Simulation summary

| Crystal | Space group | Case | Functional | Remark | Result |
|---|---|---|---|---|---|
| Ti2Rh2SbAs | Pm, #6 | Te substitutional on As (Te_As), at (0.62, 0.5, 0.37) on the 1b Wyckoff position | HSE | - | (+/0) donor level above the valence band 1.21 eV; (+/0) donor level below the conduction band 0.29 eV |
| Pnma Bi2S3 (100)/F-43m AlAs (110) interface | - | - | r²SCAN+rVV10 | - | ideal work of separation 0.51 J/m2; minimum interfacial distance 2.39 angstrom; interface dipole potential -0.79 eV |
| Fm-3m KF (100)/Pa-3 FeS2 (100) interface | - | - | r²SCAN+rVV10 | - | ideal work of separation 0.271 J/m2; minimum interfacial distance 3.37 angstrom; interface dipole potential -0.324 eV |
| columbite-type MgV2O6 | - | Si substitutional on vanadium (Si_V) | r²SCAN with HSE06 band edges | further charges may be stable | (2+/0) transition level below the conduction band 2.82 eV; (0/−) acceptor level above the valence band 1.38 eV; (0/−) acceptor level below the conduction band 2.18 eV |
| CsW(PO4)2 | C2/m, #12 | - | r²SCAN+U | - | average volume per atom 16 Å³ per atom |
| CuC4N2H4Cl2 | C2/m, #12 | - | HSE | - | calculated Eg 3.2 eV |
| C10H7BF2 | P21/c, #14 | - | r²SCAN+rVV10 shifted to the HSE06 gap | - | absorption threshold for vertical transitions at α = 1 μm⁻¹ 3.31 eV; calculated energy difference ΔE (absorption onset minus band gap) 0.01 eV; absorption threshold for vertical transitions at α = 10 μm⁻¹ 3.61 eV; coefficient of direct absorption for 589 nm light 0.00 per μm; limiting efficiency of a 0.5-micrometre-thick solar cell based on the direct absorption spectrum 2.2 % |
| Rb3CeU2O9 | P3m1, #156 | - | r²SCAN+U | - | energy above the hull (EAH) 33 meV per atom; calculated density 6.83 g/cc |
| K3MoO3(PO4) | C2/m, #12 | - | r²SCAN | - | energy above the hull (EAH) 0.0 meV per atom; E_coh 5.00 eV atom⁻¹; calculated density 3.21 g/cc |
| AuRuF6 | R-3 | - | r²SCAN | - | energy above the hull (EAH) 46 meV per atom; E_coh 3.48 eV atom⁻¹; calculated density 5.89 g/cc; SOC-corrected formation energy -1.592 eV atom⁻¹ |
| Ni2MnRhO6 | R3, #146 | - | r²SCAN+U | - | average volume per atom 10 Å³ per atom |
| Mg2InNbO6 | R3, #146 | - | r²SCAN shifted to the HSE06 gap | - | ordinary refractive index at 589 nm 2.06; refractive index along the c axis at 589 nm 2.00 |
| R-3m RbPrSe2 (0001)/R-3m Sb2Te3 (0001) interface | - | - | r²SCAN+rVV10 | - | ideal work of separation 0.268 J/m2; minimum interfacial distance 3.83 angstrom; interface dipole potential -2.24 eV |
| Zr2TiNiSi4 | Pm, #6 | - | PET-OMat-S (machine-learned potential) | - | isotropic shear modulus μ (Hill approximation) 54.20 GPa; polycrystalline Young's modulus (Hill) 143.0 GPa; ν (Hill average) 0.319; longitudinal sound velocity vl (polycrystalline) 6.180 km s⁻¹; polycrystalline shear wave velocity 3.183 km s⁻¹; ΘD (elastic) 424.9 K |
| ScZr5N6 | C2/m | - | r²SCAN | - | calculated Eg 0.0 eV |
| Gd2Ni2Al | Immm, #71 | - | r²SCAN | metallic, and in good metals electrons carry most of the heat | B/G 2.64; speed of longitudinal sound waves 4.13 km s⁻¹; speed of sound (transverse waves) 2.07 km s⁻¹; mean sound velocity vm 2.32 km s⁻¹; Debye temp. 259 K; lower limit of lattice thermal conductivity 0.65 W/(m K) |
| wurtzite ZnO | - | Mg-vacancy pair (Mg_Zn–V_Zn) | HSE | - | pairing energy for EF at the VBM (positive = bound) -0.01 eV; pairing energy for EF at midgap (positive = bound) 0.00 eV; pairing energy for EF at the CBM (positive = bound) 0.00 eV; pairing energy for neutral defects (positive = bound) -0.01 eV |
| TaCu5 | P4/mmm, #123 | - | r²SCAN+SOC | - | ΔEf 0.1 eV atom⁻¹ |
| Mn2TiSnO6 | R3, #146 | - | r²SCAN+U | - | spontaneous electric polarisation (Ps) 63.0 μC cm⁻²; upper limit of the energy barrier to polarisation reversal 26.2 meV per atom; upper limit on the depth of the polar energy well 26.2 meV per atom; intrinsic coercive field Ec (upper bound) 16.4 MV/cm; nonpolar reference energy per atom above the polar state 26.2 meV per atom |
| ThHf2N4 | Pnma, #62 | - | HSE | - | calculated Eg 1.1 eV |
| GeVO4 | I41md, #109 | - | r²SCAN+U | - | bulk elastic modulus 259 GPa |
| K3H5P4O14 | C2/c, #15 | (1 1 0)-oriented surface, outermost layer H (out of KHPO2), subsurface a half layer of O, HPO, K, O, O, O, a half layer of O, HPO, KPO2 (out of KHPO2) and O | r²SCAN | - | calculated surface bandgap Eg 6.02 eV |
| CsCl-type TlI | Pm-3m, #221 | CB electrons | HSE06 with spin–orbit coupling | - | S at carrier concentration 1e+18 cm⁻³ and T = 300 K -322 μV K⁻¹; S at carrier concentration 1e+19 cm⁻³ and T = 300 K -142 μV K⁻¹; S at carrier concentration 1e+20 cm⁻³ and T = 300 K -39 μV K⁻¹ |
| PtPd3Ge2 | P-6m2, #187 | at the lattice parameters of PtNi3Ge2 | r²SCAN | - | mean nearest-neighbour distance 2.450 angstrom; avg. 1NN shell distance (Pd site) 2.672 angstrom |